Calculated properties

At the MS2 level, ScNiBi (F-43m) (in the unit cell of YNiBi) (remark: doubtful: the gap is so narrow that the bands may be crossed or inverted) shows a theoretical band-gap energy of 0.14 eV.